DFT results

a-Si0.73H0.16B0.11 (mass density 2.262 g cm⁻³) | r2SCAN+rVV10 (remark: a learned potential made the glass) | specific heat capacity in the harmonic approximation at 500 K: 0.962 J/(g K) | specific heat capacity in the harmonic approximation at 600 K: 0.999 J/(g K)